First-principles data

Calculations on tetragonal Sc3TaCo4 [P4/mmm] ((001) plane strained biaxially by +2%, remaining dimensions unchanged) with DFT-LDA yield a density of states N(E) averaged over approximately E_F ± 0.2 eV of 0.963 states/eV per atom.

Calculations on monoclinic MnTeS [P2/m] with r2SCAN+rVV10 yield an electric field gradient V_zz at Te of -18.8 ×10²¹ V/m², an EFG asymmetry (Te) of 0.87, an electric field gradient V_zz at S of -2.49 ×10²¹ V/m², an EFG asymmetry (S) of 0.57, an unsigned quadrupole coupling constant (QCC) of S of 4.18 MHz and a max. NQR freq. (S) of 2.20 MHz.

Calculations on rhombohedral KNa(BH4)2 [R-3m] with r2SCAN shifted to the HSE06 gap yield a n_o(589 nm) of 1.57 and a refractive index along the c axis at 589 nm of 1.56.

With r²SCAN, we obtain for monoclinic Nb2VC2 [C2/m] a formation energy from the elements of -0.61 eV per atom.

With r²SCAN, we obtain for rhombohedral RhPd2Pt2 [R-3m] an interband imaginary permittivity ε″ at 3 eV of 12 and an interband imaginary permittivity ε″ at 5 eV of 4.8.

With r2SCAN+U, we obtain for monoclinic Cs2PuO2Cl4 [C2/m] an unsigned quadrupole coupling constant (QCC) of O of 1.84 MHz, a max. NQR freq. (O) of 0.550 MHz, an electric field gradient V_zz at Cl of 5.88 ×10²¹ V/m², an EFG asymmetry (Cl) of 0.92, an unsigned quadrupole coupling constant (QCC) of Cl of 11.6 MHz and a max. NQR freq. (Cl) of 6.57 MHz.

Calculations on orthorhombic Ag2BiScSe4 [Amm2] with vdW-DF-cx yield a formation energy from the elements of -0.52 eV per atom.

Calculations on CdF2 (110) (Fm-3m) deposited on CuInS2 (110) (I-42d) with r2SCAN+rVV10 yield a work of separation of 1.18 J/m^2, a shortest distance across the interface of 2.11 Å and an interface dipole of -0.921 eV.

With r²SCAN, we obtain for tetragonal La2Ir4ZnAs3 [P-4m2] a total DOS at the Fermi energy calculated with SOC of 0.44 per eV per atom.

Calculations on a Br-for-Se substitution in orthorhombic PtGeSe [Pca21] with HSE (remark: further charges may be stable) yield an ε(+/0) − E_v of 0.85 eV and a donor ionization energy (+/0) of 0.00 eV.

With r²SCAN, we obtain for Na2CoAlO4 [R-3m] a bulk modulus B of 155 GPa.

With Boltzmann equation in r2SCAN, we obtain for cubic PdSi64 [P-43m] a r2SCAN Boltzmann-transport lattice thermal conductivity anisotropy (highest/lowest direction) at 300 K of 1.00, a lowest principal lattice thermal conductivity at 300 K from the phonon Boltzmann equation with r2SCAN force constants of 7.67 W m-1 K-1, a mean ratio of phonon line width to phonon frequency at 300 K (DFT-BTE, r2SCAN) of 1.84 % and a κ_l,avg at T = 300 K (r²SCAN) of 7.67 W m-1 K-1.